crystal; space group; functional; remark; result
BiScSe3; P21/m; r2SCAN+rVV10; -; unit cell volume (10 atoms) 273.9 Å³
Na3Dy5Cl18; Pm; r²SCAN; -; "unit cell volume 600.1 Å³; number of formula units Z 1; volume per atom 23.08 Å³"
ordered In₀.₂₅Ga₀.₇₅Sb₀.₂₅As₀.₇₅; Pmm2, no. 25; GGA-PBEsol; doubtful: two programs disagree under PBEsol; unit cell volume (8 atoms) 203.9 Å³
ordered BaCuCrTe₂.₅S₀.₅; Pm, no. 6; GGA-PBEsol; -; unit cell volume (12 atoms) 309.7 Å³
SmPd₂Zn₂; I4/mmm, no. 139; GGA-PBE; -; unit cell volume (10 atoms) 192.7 Å³
Pu₂Rh₂In; P4/mbm, no. 127; DFT-LDA; -; unit cell volume (10 atoms) 195.2 Å³
HfTi2NbN4; P2/m; GGA-PBE; -; "unit cell volume (8 atoms) 83.65 Å³; volume per atom 10.46 Å³"
SrCd₄Ge₃; P4/mmm, no. 123; r²SCAN; -; "unit cell volume 189.5 Å³; number of atoms in the cell 8"
RbKAgTiOF₅; Imm2, no. 44; GGA-PBEsol; -; "unit cell volume 321.4 Å³; number of formula units Z 2"
In₄P₂AsSb; I4̄2m, no. 121; GFN1-xTB (tight binding); -; "unit cell volume 457.3 Å³; number of formula units Z 2"
YIrAl; Pnma; r²SCAN; -; "unit cell volume 229.1 Å³; number of atoms in the cell 12"
Cu₂O; Fm3̄m, no. 225; MACE-MPA-0 (machine-learned potential); -; "unit cell volume (Z = 4) 138.7 Å³; volume per atom 11.55 Å³"
ZrOHI; R3̄m, no. 166; rVV10; -; "unit cell volume (hexagonal axes, Z = 6) 393.1 Å³; volume per atom 16.38 Å³"
NaGeB₃; Amm2, no. 38; r²SCAN; -; unit cell volume (20 atoms) 249.4 Å³
LuCoTeO₆; P312, no. 149; HSE; -; "unit cell volume 103.3 Å³; number of formula units Z 1"
CuIn₄; Im3̄m, no. 229; r²SCAN; -; "unit cell volume 241.8 Å³; number of formula units Z 2"
Cs₂AgBiI₄Br₂; I4/mmm, no. 139; PBE+D3(BJ); -; "unit cell volume (Z = 2) 836.7 Å³; volume per atom 41.83 Å³"
wurtzite AlN; P63mc; HSE; -; unit cell volume (4 atoms) 41.48 Å³
Sr₂MgGeTe; P6₃/mmc, no. 194; r2SCAN+rVV10; -; "unit cell volume 309.6 Å³; number of atoms in the cell 10"
Ag₂HgSiTe₂Se₂; C2, no. 5; r2SCAN+rVV10; -; unit cell volume (Z = 2) 441.8 Å³
RbCoP; P4/nmm, no. 129; r2SCAN+rVV10; -; unit cell volume (Z = 2) 157.6 Å³
InAsSe₃; Cm, no. 8; r2SCAN+rVV10; -; "unit cell volume 250.4 Å³; number of atoms in the cell 10"
Nb₄MoMn₅; P4/mmm, no. 123; r²SCAN; -; "unit cell volume 145.1 Å³; number of atoms in the cell 10"
Cd₇Sn; P4/mmm, no. 123; PET-OMat-S (machine-learned potential); -; "unit cell volume 190.2 Å³; number of formula units Z 1; volume per atom 23.78 Å³"
Ta₂SiTe₄; P2₁/c, no. 14; r2SCAN+rVV10; -; unit cell volume (Z = 2) 364.8 Å³
ordered Ta₄Al₀.₅Ga₀.₅Ge; P422, no. 89; HSE12s; -; "unit cell volume (12 atoms) 201.0 Å³; volume per atom 16.75 Å³"
HfVSe₄; P2/m, no. 10; PBE+D3(BJ); -; "unit cell volume 128.6 Å³; number of formula units Z 1"
In₃SnO₆; R3, no. 146; r2SCAN+rVV10; -; "unit cell volume (hexagonal axes) 387.9 Å³; number of formula units Z 3"
Sr2AuHgGeAs; Pmma; r2SCAN+rVV10; -; "unit cell volume 305.8 Å³; number of atoms in the cell 12; volume per atom 25.48 Å³"
Mg4Pd3Au; R-3m; PET-MAD-S 1.6 (machine-learned potential); -; "unit cell volume (hexagonal axes) 387.3 Å³; number of atoms in the cell 24"
Ge₂SbTe₂Se; Pm, no. 6; r2SCAN+rVV10; -; "unit cell volume 344.8 Å³; number of atoms in the cell 12"
Tl₃TiBr₆; P2₁/c, no. 14; r2SCAN+U+rVV10; -; unit cell volume (Z = 2) 644.2 Å³